We ran r²SCAN+rVV10 on VNi2Zn in P4/mmm, tetragonal and found that its unit cell volume (4 atoms) is 45.85 Å³.
When NiPt2Te2 in C2/c, monoclinic is calculated with r²SCAN+rVV10, the unit cell volume is 366.2 Å³ and the number of atoms in the cell is 20.